[r²SCAN+U] Sr2LaWO6 (C2/m): shear modulus G = 42.6 GPa, Young's modulus = 115 GPa, Poisson's ratio ν = 0.35, density = 6.54 g cm⁻³, K = 130 GPa, universal elastic anisotropy index = 2.3
[r²SCAN] tetragonal Ga5Yb (I4/mmm): density of states at the Fermi energy including spin-orbit interaction = 0.43 per eV per atom
[r²SCAN] Rh3Pt12Zn (P4/mmm): mean Bader atomic volume of rhodium = 13.4 Å3, mean Bader atomic volume of platinum = 15.7 Å3, mean Bader atomic volume of zinc = 9.7 Å3
[HSE06 + SOC] orthorhombic perovskite NbKO3, p-type carriers: Seebeck coefficient α for a doping density of 1e+18/cm³ at 600 K = 785 uV/K, Seebeck coefficient α for a doping density of 1e+19/cm³ at 600 K = 587 uV/K, Seebeck coefficient α for a doping density of 1e+20/cm³ at 600 K = 389 uV/K, Seebeck coefficient α for a doping density of 1e+21/cm³ at 600 K = 195 uV/K
[r²SCAN] tetragonal ordered Hg0.5Zn0.5S (P-4m2): r.m.s. amplitude of thermal vibration of Hg along the c-axis at T = 298 K = 0.140 Å, r.m.s. amplitude of thermal vibration of Hg transverse to the c-axis at T = 298 K = 0.164 Å, r.m.s. amplitude of thermal vibration of Zn along the c-axis at T = 298 K = 0.117 Å, r.m.s. amplitude of thermal vibration of Zn transverse to the c-axis at T = 298 K = 0.118 Å, r.m.s. amplitude of thermal vibration of S along the c-axis at T = 298 K = 0.106 Å, r.m.s. amplitude of thermal vibration of S transverse to the c-axis at T = 298 K = 0.110 Å
[r²SCANh] monoclinic NbSbO4 (Pc): calculated energy band gap = 2.73 eV [observed: NbSbO4 (Pna21): band gap = 3.12 eV (powder)]
[r²SCAN] monoclinic V4SnO12 (C2): isochoric specific heat capacity (298 K) = 0.587 kJ/(kg K)
[r²SCAN and r²SCAN+rVV10] rhombohedral LaCaPTe (R3m) (remark: signs depend on the cell's orientation): r51 = -1.66 pm/V, r13 = -1.42 pm/V, r22 = 0.45 pm/V, r33 = -0.37 pm/V
[r²SCAN+rVV10] monoclinic HgCa4Br8 (C2/m): effective electron mass in the b direction = 0.50 m0, effective mass of electrons at an angle of 4° to the crystallographic c axis = 2.4 m0, electron effective mass m* along a direction tilted 4° from the reciprocal axis a* = 3.5 m0
[r²SCAN+U+rVV10] monoclinic W2OF8 (P2/c): conduction-band density-of-states effective mass = 22 m0, effective density of states for electrons at T = 300 K = 2.7e+21 per cm³, splitting between the lowest CB and the next like-spin CB = 0.00 eV, m_h* (DOS) = 22 m0, 300 K effective density of valence-band states N_V = 2.5e+21 per cm³, energy separation to the next valence band of the same spin = 0.00 eV
[r²SCAN] monoclinic VBaS3 (Cc), at 300 K: upper cut-off frequency enclosing 50% of the integrated spectral thermal conductivity κ(ω) for 100 nm grains = 52 1/cm, upper cut-off frequency enclosing 90% of the integrated spectral thermal conductivity κ(ω) for 100 nm grains = 275 1/cm
[r²SCAN] cubic Bi3LuO6 (Ia-3): magnetic moment per atom = 0.00 μ_B/atom